Calculations on N6 Pu3 V2 [#139] with DFT (r2SCAN) yield a unit cell volume of 275.9 Å³ and a number of formula units Z of 2.

With B3LYP, we obtain for hexagonal phosphorus pentoxide a unit cell volume (hexagonal axes, 84 atoms) of 1591 Å³ and a volume per atom of 18.94 Å³.

With SevenNet-0 (machine-learned potential), we obtain for SrBi2Se6 [P-31m] a unit cell volume of 294.6 Å³, a number of formula units Z of 1 and a volume per atom of 32.74 Å³.

With DFT (PBEsol), we obtain for C4 Hf3 Nb1 [#221] a unit cell volume of 95.04 Å³ and a number of formula units Z of 1.

With DFT (r2SCAN), we obtain for Ag3 Ga1 La4 [#38] a unit cell volume (Z = 2) of 455.7 Å³ and a volume per atom of 28.48 Å³.

Calculations on C2H5N11O2 [P-1] with rVV10 yield a unit cell volume (40 atoms) of 411.6 Å³.

Calculations on Os2O5 [C2/m] with hybrid DFT (HSE06) yield a unit cell volume (14 atoms) of 177.1 Å³.

Calculations on Pd2 Ti1 Zn1 [#123] with DFT (r2SCAN) yield a unit cell volume (4 atoms) of 59.43 Å³.

With DFT (r2SCAN), we obtain for Ta2Mo [P4/mmm] a unit cell volume (6 atoms) of 102.6 Å³.

With DFT (r2SCAN), we obtain for K3 Ni1 O5 Sb1 [#12] a unit cell volume (Z = 4) of 553.2 Å³ and a volume per atom of 13.83 Å³.

Calculations on Na2O [Fm-3m] with DFT (PBE) yield a unit cell volume (Z = 4) of 175.2 Å³ and a volume per atom of 14.60 Å³.

With RPBE, we obtain for Ca3 Li1 O6 Os1 [#167] a unit cell volume (hexagonal axes) of 849.4 Å³ and a number of atoms in the cell of 66.

Calculations on Ag7 Au1 Ti4 [#107] with DFT (r2SCAN) yield a unit cell volume (Z = 2) of 414.0 Å³.

Calculations on Ti2Mo2In [I4/mmm] with DFT (r2SCAN) yield a unit cell volume of 170.1 Å³, a number of formula units Z of 2 and a volume per atom of 17.01 Å³.

Calculations on MgLaInSiO6 [I-4] with MACE-MPA-0 (machine-learned potential) yield a unit cell volume of 218.0 Å³, a number of formula units Z of 2 and a volume per atom of 10.90 Å³.

Calculations on Ni1 P1 Pd1 [#189] with PET-OMat-S (machine-learned potential) yield a unit cell volume (9 atoms) of 114.2 Å³ and a volume per atom of 12.69 Å³.

Calculations on Al1 As3 In2 [#156] with DFT (r2SCAN) yield a unit cell volume of 159.1 Å³, a number of atoms in the cell of 6 and a volume per atom of 26.52 Å³.

Calculations on Hf4 La3 O24 Rb1 Sb2 Te2 [#1] with DFT (r2SCAN) yield a unit cell volume of 488.2 Å³, a number of atoms in the cell of 36 and a volume per atom of 13.56 Å³.

With DFT (PBEsol), we obtain for FrNa2P [Pmmn] a unit cell volume (8 atoms) of 253.3 Å³ and a volume per atom of 31.66 Å³.

Calculations on Bi3 Cu4 In4 Sb1 [#215] with DFT (PBEsol) yield a unit cell volume (Z = 1) of 273.1 Å³.

Calculations on LaRhNiSnSb [P4/nmm] with SevenNet-l3i5 (machine-learned potential) yield a unit cell volume of 210.4 Å³ and a number of atoms in the cell of 10.

With DFT (r2SCAN), we obtain for lithium orthothioborate (Li3BS3) [#161] a unit cell volume (hexagonal axes, Z = 6) of 726.2 Å³ and a volume per atom of 17.29 Å³.

With DFT (PBEsol), we obtain for aluminum niobate (AlNbO4) [#30] a unit cell volume of 120.8 Å³ and a number of formula units Z of 2.

Calculations on cadmium aluminate (CdAl2O4) [#74] with hybrid DFT (HSE06) yield a unit cell volume (28 atoms) of 294.6 Å³ and a volume per atom of 10.52 Å³.